Computed values

| Crystal | Space group | System | Theory | E_f [eV/atom] |
|---|---|---|---|---|
| ordered Sr0.5Ca1.5AlGeO6 | Pm | - | r2SCAN+rVV10 | -2.7 |
| scandium indium selenide (Sc3InSe4) | C2/m | nonmagnetic calculation | r2SCAN+rVV10 | -1.7 |
| niobium silicide (NbSi) | Pnma | - | TPSS | -0.6 |
| MgxZn1−xSiP2 (x = 0.125) | I-42d | random alloy | DFT (r2SCAN) | -0.4 |
| In0.5La1.5O3 | Ia-3 | random alloy | DFT (r2SCAN) | -3.2 |
| CoPd6Pt | C2/m | - | DFT (r2SCAN) | 0.0 |
| lithium yttrium zirconium nitride (Li7YZr2N6) | P-31m | - | DFT (r2SCAN) | -1.1 |
| strontium tin bismuth nitride (Sr2SnBiN) | P4/mmm | - | r2SCAN+rVV10 | -0.7 |